Simulation summary

[r2SCAN+rVV10 shifted to the HSE06 gap] K3Al2Bi3 [Cmcm]: refractive index at long wavelengths = 3.17, electronic permittivity = 10.0, refractive index at 589 nm = 4.06, birefringence at long wavelengths = 0.717, birefringence at 589 nm = 1.408, onset of direct absorption at 1 per μm = 0.86 eV
[r2SCAN] Ni2SnGe [P-6m2]: states at Fermi level with spin-orbit coupling = 0.48 per eV per atom
[HSE06] alpha-Ge, P on a lattice site next to a single vacancy (PGe–VGe): binding energy (positive if they attract) (P_Ge(+1) + v_Ge(-1) → P_Ge–v_Ge(0)) = 0.81 eV, binding energy (positive if they attract) (P_Ge(+1) + v_Ge(-2) → P_Ge–v_Ge(-1)) = 0.99 eV, binding energy (positive if they attract) (P_Ge(+1) + v_Ge(-3) → P_Ge–v_Ge(-2)) = 1.17 eV, binding energy (positive if they attract) (P_Ge(+1) + v_Ge(-4) → P_Ge–v_Ge(-3)) = 1.28 eV
[r2SCAN] Mg2ZnMoO6 [R3]: bulk over shear modulus = 1.53, longitudinal sound speed = 5.90 km/s, transverse sound speed = 3.49 km/s, mean sound speed = 3.86 km/s, Debye temperature = 519 K, minimum lattice thermal conductivity = 1.5 W/(m K)
[HSE06+SOC] BeZnSn2As4 [I-42m]: undoped conductivity over relaxation time (600 K) = 0.0023 ×10¹⁸ per Ω m s, undoped conductivity over relaxation time (900 K) = 0.054 ×10¹⁸ per Ω m s
[r2SCAN] Nb2Cr3Ir [P6_3/mmc]: states at Fermi level with spin-orbit coupling = 0.83 per eV per atom, cohesive energy with spin-orbit coupling = 5.04 eV/atom
[r2SCAN] Zr5Nb [P-62m]: absorption of a small sphere in water (400 to 700 nm) = 12 μm²/μm³, absorption of a small sphere in water (700 to 1350 nm) = 3.5 μm²/μm³
[r2SCAN] Ca2Zn3GaGe4 [P-4m2]: volume = 19.6 Å³ per atom
[r2SCAN+rVV10] La3InSe6 [Cmc2_1]: field gradient Vzz (In) = -5.08 ×10²¹ V/m², field gradient's asymmetry (In) = 0.66, quadrupole coupling size (In) = 94.9 MHz, highest NQR line (In) = 15.2 MHz
[r2SCAN] La2MnVS6 [P2_1/c]: band centre from the Fermi level (filled shells, V 3d) = -2.22 eV, electrons per atom (filled shells, S 3p) = 4.7, band centre from the Fermi level (filled shells, S 3p) = -2.87 eV
[SOGGA] TiRuO3 (010) [P2_1/m], 11.0 Å thick film (remark: doubtful: the gap is so narrow that the bands may be crossed or inverted): calculated band gap = 0.10 eV
[SevenNet-l3i5 (machine-learned potential)] YNi3Cu2 [P6/mmm]: lowest optical phonon at the zone centre (negative if imaginary) = 60.64 cm⁻¹
[r2SCAN] La2Au4Al3 [Cmce]: states at Fermi level with spin-orbit coupling = 0.48 per eV per atom
[r2SCAN with HSE06 band edges] Pr2MoB2O9 [P-1], Mo self-interstitial (Mo_{i}) (remark: further charges may be stable; 4f levels left out): transition level above valence band (+6/+5) = 0.81 eV, transition level below conduction band (+6/+5) = 3.92 eV
[MACE-MPA-0 (machine-learned potential)] Nb4Cr2IrRh [P4/mmm], 2/2 superlattice: formation energy = -0.20 eV per atom
[r2SCAN] Pb2SeTe [Pmc21] (remark: doubtful: it relaxed to a cell whose proportions differ from the given one's by over 8%): volume = 39.1 Å³ per atom